First-principles data

At the DFT (LDA) level, SmTcIrP2 [P4/nmm] (remark: 4f moments left out) shows a total magnetic moment of 0.00 μB per formula unit.
According to r2SCAN+rVV10, CuBaP [P6₃/mmc] has a total magnetic moment of 0.00 μB per formula unit.
According to DFT-r2SCAN, C11b CuZr₂ has a total magnetic moment of 0.00 μB per formula unit.
At the DFT (LDA) level, Pd₅CoFe₄ [P4/mmm] (remark: another spin order may be lower) shows a total magnetic moment of 14.71 μB per formula unit.
At the r2SCAN+U level, Fe₃Na₄O₈ [P2₁2₁2₁] shows a total magnetic moment of 0.00 μB per formula unit.
According to DFT-r2SCAN, SrMgZr3CN4 [R3m] has a total magnetic moment of 0.00 μB per formula unit.
At the DFT-r2SCAN level, VUNaO₆ [P2₁/c] shows a total magnetic moment of 0.00 μB per formula unit.
According to DFT-r2SCAN, MnLa₂SiO₆ [P-1] (remark: not the ground state) has a total magnetic moment of 5.0 μB per formula unit.
According to WC, Rb2RhF6 [P-3m1] (remark: other calculations of this phase find no net moment) has a total magnetic moment of 1.00 μB per formula unit.
At the DFT-PBE level, AgCrZrS4 [P2/m] (remark: other calculations of this phase find no net moment) shows a total magnetic moment of 3.00 μB per formula unit.
According to DFT-r2SCAN, IrRuBaB₂ [I-4m2] has a total magnetic moment of 0.00 μB per formula unit.
At the DFT-r2SCAN level, NaCaPt2As2 [Pmc21] shows a total magnetic moment of 0.00 μB per formula unit.
According to DFT-r2SCAN, PdTi₂C [P6₃/mmc] has a total magnetic moment of 0.00 μB per formula unit.
At the DFT-r2SCAN level, PtMn₃N antiperovskite (remark: not the ground state) shows a total magnetic moment of 11.08 μB per formula unit.
According to DFT-r2SCAN, Sr4Co2Fe2O11 [Pmm2] has a total magnetic moment of 0.00 μB per formula unit.
According to r2SCAN+rVV10, CrRbCl₃ [C2/c] has a total magnetic moment of 0.00 μB per formula unit.